Calculated properties

## Mo-Rh-Pt compound MoRhPt (I4mm)
LDA results
unit cell volume: 85.75 Å³
number of formula units Z: 2
volume per atom: 14.29 Å³

## zinc tin oxide Zn₃Sn₂O₇ (Cmc2₁)
HSE06 results
unit cell volume (48 atoms): 531.8 Å³
volume per atom: 11.08 Å³

## magnesium chromium oxide MgCrO₄ (I4̄)
r2SCAN+U results
conventional cell volume (Z = 2): 274.1 Å³

## Co-Ir-Al compound Co₂IrAl₄ (R3̄m)
LDA results
unit cell volume (hexagonal axes, 21 atoms): 273.3 Å³

## strontium chromium niobium oxide Sr₂CrNbO₆ (C2/m)
HSE06 results
remark: not the ground state
unit cell volume (Z = 2): 243.3 Å³

## titanium gallium silicide Ti₆GaSi (Pm3̄)
LDA results
unit cell volume (Z = 1): 119.0 Å³
volume per atom: 14.87 Å³

## delta-AuSn (P63/mmc)
r2SCAN results
volume of the unit cell (4 atoms): 91.60 Å³
volume per atom: 22.90 Å³

## FeClF2 (P42/mnm)
r2SCAN results
cell volume: 241.0 Å³
number of formula units Z: 4
volume per atom: 15.06 Å³

## C (C2/m)
vdW-DF2 results
cell volume (12 atoms): 75.72 Å³

## TiNbN2 (P4/mmm)
PBEsol results
conventional cell volume (4 atoms): 40.42 Å³

## Mg-Rh-Au compound Mg₂RhAu (P4/mmm)
r2SCAN results
volume of the unit cell: 63.68 Å³
number of atoms in the cell: 4
volume per atom: 15.92 Å³

## actinium phosphide AcP (Fm3̄m)
r2SCAN results
unit cell volume: 251.7 Å³
number of formula units Z: 4

## Ge2TeS (P4/mmm)
MS2 results
cell volume V: 91.60 Å³
number of atoms in the cell: 4
volume per atom: 22.90 Å³

## NaMoO(P2O7) (P212121)
r2SCAN+U results
cell volume V (Z = 4): 621.1 Å³

## rubidium potassium gold carbide RbKAu₂C₄ (P4̄m2)
SevenNet-0 (machine-learned potential) results
cell volume V: 220.0 Å³
number of formula units Z: 1
volume per atom: 27.50 Å³

## NpF3 (P63/m)
HSEsol results
cell volume V (8 atoms): 125.1 Å³

## CsGeRhS₂Se₂ (R3)
r2SCAN results
conventional cell volume (hexagonal axes): 1242 Å³
number of atoms in the cell: 42

## indium aluminum nitride In₅AlN₆ (R3)
SevenNet-l3i5 (machine-learned potential) results
cell volume V (hexagonal axes): 542.2 Å³
number of atoms in the cell: 36

## STeW (P6̄m2)
rev-vdW-DF2 results
volume of the unit cell (6 atoms): 128.4 Å³

## CsCl-type MgY
vdW-DF3-opt2 results
unit cell volume: 53.52 Å³
number of formula units Z: 1

## LiMn3Co3P4 (P-6m2)
LDA results
unit cell volume (Z = 1): 119.2 Å³

## Y-Au-Zn compound Y₃AuZn₂ (P3̄m1)
HSE12s results
unit-cell volume: 140.0 Å³
number of formula units Z: 1

## rubidium mercury manganese bromide Rb₃HgMn₂Br₉ (P3̄m1)
r2SCAN+U+rVV10 results
unit cell volume (15 atoms): 470.4 Å³

## YRu2Si2 (I4/mmm)
PBE results
unit-cell volume (10 atoms): 167.5 Å³
volume per atom: 16.75 Å³